DFT results

Compound & Symmetry & Case & Method & Remark & Result \\
\hline
Zn₂MnTe₃ & #156 & - & r2SCAN+rVV10 & - & log moment slope with log volume 0.17; hydrostatic bulk modulus 48.5 GPa \\
SnVI4 & C2/m & - & HSE06 & - & sizes of the largest moments within atomic spheres (V) 2.72 μB \\
Mg₂CoAl₃ & #194 & - & r2SCAN & - & resistivity from phonons at 300 K (in the basal plane) 31.94 μΩ cm; resistivity from phonons at 300 K (along c) 19.66 μΩ cm; electron-phonon coupling constant λ 0.411; electrons' mean free path at 300 K 6.117 nm \\
La₃Zn₈GaIn₃ & #2 & middle dopant pair & LDA & - & density of states within about 0.4 eV of the Fermi level 0.412 states/eV per atom \\
Tl(0001) on ZnO(11−20) (wurtzite structure) & - & - & r2SCAN+rVV10 with HSE06 band edges & - & electron barrier -0.05 eV \\
CsZn₂(BO₃)Cl₂ & #155 & free holes & r2SCAN with spin–orbit coupling & - & Seebeck coefficient at 900 K (doping 1e+18 per cm³) 755 μV/K; Seebeck coefficient at 900 K (doping 1e+19 per cm³) 557 μV/K; Seebeck coefficient at 900 K (doping 1e+20 per cm³) 358 μV/K; Seebeck coefficient at 900 K (doping 1e+21 per cm³) 157 μV/K \\
Gd₄Se₃S₄ & #12 & - & r2SCAN+rVV10 & - & hole mass (along [10−1]) 0.40 m_e; hole mass (along [101]) 0.98 m_e; hole mass (along b) 4.0 m_e \\
Nb₄VO₁₂ & #1 & - & r2SCAN+U & - & elastic constant (C24) 21.2 GPa; elastic constant (C25) -3.0 GPa; elastic constant (C26) 5.9 GPa; elastic constant (C34) 10.9 GPa; elastic constant (C35) 1.0 GPa; elastic constant (C36) -7.8 GPa \\
cubic hafnium nitride (100) deposited on cubic copper(100) & - & - & r2SCAN+rVV10 & - & work of separation 2.44 J/m²; shortest distance across 2.32 Å; contact potential -2.48 eV \\
SrMgOsO₆ & #149 & - & r2SCAN & - & mean Bader charge (Sr) 1.71 e; mean Bader charge (Mg) 1.76 e; mean Bader charge (Os) 3.00 e; mean Bader charge (O) -1.08 e \\
Ta₄Fe₄Si₇ & #139 & - & r2SCAN & - & rms displacement along one axis at 0 K (Ta) 0.028 Å; rms displacement along one axis at 0 K (Fe) 0.036 Å; rms displacement along one axis at 0 K (Si) 0.045 Å \\
Sr3AsN & Pm-3m & - & r2SCAN+rVV10 & - & energy above hull 27 meV/atom; cohesive energy 3.85 eV/atom; density 4.49 g/cm³ \\
Cu2O & Pn-3m & Zn on Cu's site next to interstitial H & r2SCAN & the host may rearrange around H_i(-1) & binding energy (positive if they attract) (Zn_Cu(0) + H_i(-1) → Zn_Cu–H_i(-1)) 0.67 eV \\
YRhSi₃ & #107 & - & r2SCAN & - & colour CIELAB (L*) 79; colour CIELAB (a*) 2; colour CIELAB (b*) 0.00; colour CIELAB (C*) 2 \\
amorphous Sn43Ga36Si21 oxide & - & - & r2SCAN with HSE06's shift & a learned potential made the glass & refractive index at 633 nm 1.886 \\
Ag₆AuIn & #187 & - & r2SCAN & - & volume 17.8 Å³ per atom \\
Sr₃Ga₂P₄ & #15 & strontium-on-gallium antisite defect, in the growth regime where the defect forms most readily & r2SCAN with HSE06 band edges & - & formation energy with Fermi level at valence band top (charge +1) 1.81 eV; formation energy with Fermi level at valence band top (charge -1) 2.76 eV \\
B18O21N4 & R32 & - & HSE06 & - & formation energy -2.25 eV per atom \\
α-Al₂O₃ & #167 & pair made of an aluminum vacancy defect and nitrogen substituting for oxygen & PBE0 & N_O–v_Al can rearrange into a lower defect; v_Al can rearrange into a lower defect & binding energy (positive if they attract) (N_O(0) + v_Al(0) → N_O–v_Al(0)) 3.70 eV; binding energy (positive if they attract) (N_O(0) + v_Al(-1) → N_O–v_Al(-1)) 2.71 eV; binding energy (positive if they attract) (N_O(0) + v_Al(-3) → N_O–v_Al(-3)) 0.20 eV \\
SrLaZnRuO₆ & #7 & temperature: 600 K & r2SCAN & - & lattice thermal conductivity within one 100 nm grain (a) 1.6 W/(m K); lattice thermal conductivity within one 100 nm grain (b) 1.5 W/(m K); lattice thermal conductivity within one 100 nm grain (c) 1.7 W/(m K) \\
MgPt5Ge & P4/mmm & - & r2SCAN & - & nearest neighbours (Pt–Ge) 2.52 Å; nearest neighbours (Mg–Pt) 2.78 Å \\
TiGeTe4 & Cmc21 & electrons & r2SCAN with spin–orbit coupling & The undoped crystal's own electrons and holes change the coefficient by 10 μV/K or more up to 10¹⁸ per cm³ at 300 K, up to 10¹⁹ at 600 K and up to 10²⁰ at 900 K, and the second set's often at heavier doping and lower temperature too. Those values, of which some even have their sign reversed, hang on the gap, and on giving electrons and holes the same relaxation time. r2SCAN usually makes a gap too narrow & Seebeck coefficient at 600 K (doping 1e+19 per cm³) -192 μV/K; Seebeck coefficient at 600 K (doping 1e+20 per cm³) -226 μV/K; Seebeck coefficient at 600 K (doping 1e+21 per cm³) -71 μV/K \\
La₆AuZn & #139 & - & r2SCAN & - & mean Bader basin volume (La) 33.0 Å³; mean Bader basin volume (Au) 34.2 Å³; mean Bader basin volume (Zn) 28.4 Å³ \\
Tl3Ni on amorphous ZrO2 & - & - & r2SCAN with HSE06 band edges & a learned potential made the glass; doubtful & hole barrier 4.018 eV \\
WTiMo₂S₈ & #156 & niobium substituting for molybdenum (site 1 of 2), substituted fraction x = 1/6 & SevenNet-l3i5 (machine-learned potential) & doubtful: it includes the strain energy of another functional's geometry & substitution energy -0.40 eV \\
BaTi₂(P₂O₇)₂ & #15 & - & r2SCAN+U & without LO-TO splitting & highest zone-center phonon frequency 1242 cm⁻¹ \\
Ti₂Nb₄C₃ & #164 & - & PBEsol+DMFT & - & largest lasting moment of a d shell in the paramagnet 0.110 μB; largest instantaneous moment of a d shell 1.696 μB; mass enhancement of the quasiparticles 1.093 \\
PaReAl2 & P21/m & - & r2SCAN & - & quadrupole coupling size (Al) 4.86 MHz; highest NQR line (Al) 1.35 MHz \\
Ac3Ga2RhO9 & P-3m1 & - & HSE06 & - & theoretical least direct gap 3.20 eV; theoretical band gap with spin-orbit coupling 3.18 eV; theoretical least direct gap with spin-orbit coupling 3.18 eV \\
rhombohedral trinickel diselenide (011̄2) deposited on tetragonal silver indium selenide (110) & - & - & r2SCAN+rVV10 & this method failed a lab check: work of separation & work of separation 0.97 J/m² \\
CaLaAgTe₃ & #11 & temperature: 300 K & r2SCAN+rVV10 & - & frequency below which heat is carried in 100 nm grains (50%) 45 cm-1; frequency below which heat is carried in 100 nm grains (90%) 107 cm-1 \\
Nb₃Mo₃CN₅ & #156 & neutral carbon-on-nitrogen antisite defect (site 5 of 5), 48-site supercell & PBEsol & - & density of states within about 0.4 eV of the Fermi level 0.428 states/eV per atom \\